Calculated properties

RbNaSiO₃ [C2/m, monoclinic] / r2SCAN / unit-cell volume (Z = 4) 401.3 Å³
Ca₂Cu₂ZnGe₃ [P2₁/m, monoclinic] / r2SCAN / unit-cell volume 301.9 Å³ / number of formula units Z 2